First-principles data

r2SCAN+U run on Na2CdNiCl6 (space group R3) finished: electron mass (in the ab plane) = 4.2 m_e, electron mass (along c) = 43 m_e
HSE run on Ca2GaAlO5 (space group Ima2) finished: calculated band gap = 4.48 eV
r²SCAN run on monoclinic HfO2 (space group P2_1/c), Ta replacing Hf adjacent to Sr replacing Hf finished: transition level above valence band (0/-1) = 0.29 eV, transition level above valence band (-1/-2) = 4.26 eV
HSE06 + SOC run on triclinic C12H2AgBr2N4 (space group P-1) finished: undoped Seebeck coefficient (300 K) = -7 μV/K, undoped Seebeck coefficient (600 K) = 42 μV/K, undoped Seebeck coefficient (900 K) = 48 μV/K
GGA-PBEsol run on monoclinic Ga2AlCr6C3 (space group C2/m) finished: volume = 10.9 Å³ per atom
HSE run on zinc-blende GaAs (space group F-43m), S replacing As adjacent to Cu replacing Ga finished: binding energy (positive if they attract) (Cu_Ga(-1) + S_As(+1) → Cu_Ga–S_As(0)) = 0.70 eV, binding energy (positive if they attract) (Cu_Ga(-2) + S_As(+1) → Cu_Ga–S_As(-1)) = 0.96 eV
r²SCAN run on BaPt2Al (space group R-3m) finished: interband ε2 (0.5 eV) = 47, interband ε2 (0.75 eV) = 31, interband ε2 (1 eV) = 27, interband ε2 (1.25 eV) = 24, interband ε2 (1.5 eV) = 15, interband ε2 (2 eV) = 13
r²SCAN run on tetragonal ZnCoHf2 (space group P4/mmm) finished: interband ε2 (0.5 eV) = 25, interband ε2 (0.75 eV) = 14, interband ε2 (1 eV) = 18, interband ε2 (1.25 eV) = 23, interband ε2 (1.5 eV) = 27, interband ε2 (2 eV) = 22
r2SCAN+rVV10 run on rhombohedral AcIn2CsBr6 (space group R3) finished: energy above hull = 102 meV/atom, cohesive energy = 3.46 eV/atom, density = 4.47 g/cm³, formation energy with spin-orbit coupling = -1.569 eV/atom
r2SCAN+rVV10 run on rhombohedral Zr2PS2 (space group R-3m) finished: daylight through a 10 nm film = 58 %, width of hyperbolic range = 0.51 eV, mean interband ε2 from 800 to 2500 nm = 6.4
r2SCAN+SOC run on monoclinic GaIn2Cd3P3Se3 (space group Cm) finished: volume = 26.0 Å³ per atom
r²SCAN run on orthorhombic In4Pd2LaNa (space group Amm2) finished: formation energy = -0.62 eV per atom
r2SCAN+U run on orthorhombic MoWO4 (space group Cmmm) finished: calculated band gap = 0.43 eV
r²SCAN run on orthorhombic Nb3Ta2O12 (space group Pbcn) finished: states at the Fermi level = 0.32 per eV per atom
r²SCAN run on orthorhombic Pt2Hf3Sc (space group Pmc2_1) finished: mean Bader charge (Sc) = 1.55 e, mean Bader charge (Hf) = 1.48 e, mean Bader charge (Pt) = -3.00 e
r²SCAN run on orthorhombic Pd6Ti5Mg (space group Immm) finished: states at the Fermi level = 0.77 per eV per atom
HSE run on NaSm3SiTe3S4 (space group P63) finished: formation energy = -1.54 eV per atom
HSE run on orthorhombic ScCuPbSe2S (space group Cmcm) finished: calculated least direct gap = 2.19 eV, calculated band gap with spin-orbit coupling = 1.64 eV, calculated least direct gap with spin-orbit coupling = 2.05 eV
r2SCAN + SOC run on orthorhombic SnO2 (space group Pbcn), holes finished: Seebeck coefficient at 300 K (doping 1e+18 per cm³) = 669 μV/K, Seebeck coefficient at 300 K (doping 1e+19 per cm³) = 470 μV/K, Seebeck coefficient at 300 K (doping 1e+20 per cm³) = 273 μV/K, Seebeck coefficient at 300 K (doping 1e+21 per cm³) = 93 μV/K
v2-sregTM run on Al3Ti, (111) film, roughly 9 Å in thickness, outermost Al sites occupied by Pt finished: work function = 4.43 eV
r2SCAN+rVV10 run on Zn2P2S6 (space group C2/m) finished: mean Bader basin volume (Zn) = 11.2 Å³, mean Bader basin volume (P) = 10.7 Å³, mean Bader basin volume (S) = 25.7 Å³
HSE run on monoclinic WTeO6 (space group P2_1/c) finished: calculated least direct gap = 3.34 eV, calculated band gap with spin-orbit coupling = 3.33 eV, calculated least direct gap with spin-orbit coupling = 3.34 eV
r²SCAN run on VMn2Zn (space group P4/mmm) finished: quadrupole coupling size (Mn) = 5.30 MHz, highest NQR line (Mn) = 1.56 MHz, field gradient Vzz (Zn) = 2.01 ×10²¹ V/m², field gradient's asymmetry (Zn) = 0.00, quadrupole coupling size (Zn) = 5.93 MHz, highest NQR line (Zn) = 1.78 MHz
r²SCAN run on Sc5MnPd4 (space group P4/mmm) finished: transverse speed of sound in a polycrystal = 2.543 km/s, elastic Debye temperature = 322.6 K